DFT-r2SCAN predicts that S 2p core-level photoemission in chalcopyrite AgAlS₂ (space group No. 122) (reference: 2H-TaS2, in space group 194) has a core-electron binding energy (CEBE) measured from the VB top of 161.22 eV, a BE shift of 0.41 eV, a ΔBE (initial-state contribution) of -0.49 eV and a BE shift due to core-hole screening of 0.89 eV.
DFT-HSE06 gives the Sr 3d5/2 core level of SrBiO3 (space group P21/c) a core-electron binding energy (CEBE) measured from the VB top of 130.88 eV.
DFT-r2SCAN gives In 3d core-level photoemission in InAlN₂ (space group No. 26) (reference: indium, in space group 139) a core-electron binding energy (CEBE) measured from the VB top of 442.98 eV, a BE shift of -0.92 eV, a ΔBE (initial-state contribution) of -2.17 eV and a BE shift due to core-hole screening of 1.25 eV.
DFT-HSE06 gives B 1s core-level photoemission in BN (space group No. 42) a core-electron binding energy (CEBE) measured from the VB top of 187.92 eV.